{"compound": "RbBC4N4", "space_group": "I41/a", "method": "r²SCAN+rVV10", "cell volume V [Å³]": 707.2, "number of formula units Z": 4}
{"compound": "TiMo6", "space_group": "#12", "method": "PBEsol", "cell volume V (14 atoms) [Å³]": 214.3, "volume per atom [Å³]": 15.31}
{"compound": "aluminum nitride", "space_group": "#187", "method": "rev-vdW-DF2", "cell volume V (4 atoms) [Å³]": 47.53, "volume per atom [Å³]": 11.88}
{"compound": "Mg2CdHg2Te5", "space_group": "#160", "method": "HISS", "cell volume V (hexagonal axes) [Å³]": 1026, "number of formula units Z": 3}
{"compound": "NaCuHgSiS4", "space_group": "#82", "method": "HSE06", "cell volume V [Å³]": 347.9, "number of atoms in the cell": 16, "volume per atom [Å³]": 21.74}
{"compound": "HfZr3Ti4Pd4", "space_group": "I4mm", "method": "r²SCAN", "cell volume V [Å³]": 430.3, "number of formula units Z": 2}
{"compound": "Ta5CrC3Si3", "space_group": "#8", "method": "PBEsol", "cell volume V (Z = 2) [Å³]": 313.4}
{"compound": "Y4HfZrN6", "space_group": "#12", "method": "HSE06", "cell volume V [Å³]": 321.1, "number of formula units Z": 2, "volume per atom [Å³]": 13.38}
{"compound": "MnPt2Li", "space_group": "#225", "method": "MS-B86bl", "remark": "not the ground state", "cell volume V (16 atoms) [Å³]": 218.6}
{"compound": "MnFeNiGa", "space_group": "Imm2", "method": "r²SCAN", "cell volume V [Å³]": 93.48, "number of atoms in the cell": 8}
{"compound": "Ba2SiTe4", "space_group": "#62", "method": "r²SCAN+rVV10", "cell volume V [Å³]": 1039, "number of formula units Z": 4}
{"compound": "thallium antimony sulfide", "space_group": "#15", "method": "r²SCAN+rVV10", "cell volume V (Z = 4) [Å³]": 434.6, "volume per atom [Å³]": 27.16}
{"compound": "zirconium silicon telluride", "space_group": "#129", "method": "r²SCAN", "cell volume V (6 atoms) [Å³]": 138.7, "volume per atom [Å³]": 23.12}
{"compound": "Co2Ni", "space_group": "P-3m1", "method": "r²SCAN+rVV10", "cell volume V (Z = 1) [Å³]": 31.53}
{"compound": "Pt2Pd2Se6TeS", "space_group": "P1", "method": "rev-vdW-DF2", "cell volume V [Å³]": 271.1, "number of formula units Z": 1}
{"compound": "Na2HgS2", "space_group": "Ibam", "method": "r²SCAN", "cell volume V (Z = 4) [Å³]": 483.0, "volume per atom [Å³]": 24.15}
{"compound": "BeLi2Cl4", "space_group": "#121", "method": "TM", "cell volume V (14 atoms) [Å³]": 289.0, "volume per atom [Å³]": 20.65}
{"compound": "Rb2SeBr6", "space_group": "#225", "method": "PBEsol", "cell volume V [Å³]": 1150, "number of atoms in the cell": 36, "volume per atom [Å³]": 31.93}
{"compound": "Sn2PtS3Se3", "space_group": "Cm", "method": "r²SCAN+rVV10", "cell volume V (18 atoms) [Å³]": 417.7}
{"compound": "SbO(SO4)F", "space_group": "#14", "method": "r²SCAN+rVV10", "cell volume V [Å³]": 422.7, "number of formula units Z": 4}
{"compound": "SrHgAsI", "space_group": "#166", "method": "optB88-vdW", "cell volume V (hexagonal axes, Z = 6) [Å³]": 812.4, "volume per atom [Å³]": 33.85}
{"compound": "ScCa2TaO6", "space_group": "#225", "method": "TPSS", "cell volume V [Å³]": 523.2, "number of formula units Z": 4}
{"compound": "AgMnZrS4", "space_group": "#74", "method": "PBEsol", "remark": "not the ground state", "cell volume V [Å³]": 552.2, "number of formula units Z": 4}
{"compound": "Mg2AlNbO6", "space_group": "#225", "method": "PBEsol", "cell volume V (40 atoms) [Å³]": 432.6}
{"compound": "MoRhCu", "space_group": "#44", "method": "r²SCAN", "cell volume V [Å³]": 81.42, "number of atoms in the cell": 6}
{"compound": "rubidium chlorate", "space_group": "#160", "method": "vdW-DF3-opt2", "cell volume V (hexagonal axes, Z = 3) [Å³]": 252.1}
{"compound": "TiZr2Pt", "space_group": "Ama2", "method": "HISS", "cell volume V [Å³]": 297.8, "number of formula units Z": 4}
{"compound": "Cs2CdSe3", "space_group": "Cc", "method": "r²SCAN+rVV10", "cell volume V (Z = 4) [Å³]": 912.7}
{"compound": "RhScAl2S6", "space_group": "#148", "method": "r²SCAN+D3(BJ)", "cell volume V (hexagonal axes) [Å³]": 547.0, "number of formula units Z": 3}
{"compound": "Nb7Sn", "space_group": "#139", "method": "PBEsol", "cell volume V (16 atoms) [Å³]": 287.6}
{"compound": "barium chromate(V)", "space_group": "#166", "method": "B3LYP", "cell volume V (hexagonal axes) [Å³]": 635.7, "number of formula units Z": 3}
{"compound": "ordered In0.8Al0.2As", "space_group": "#8", "method": "r²SCAN", "cell volume V (20 atoms) [Å³]": 544.8}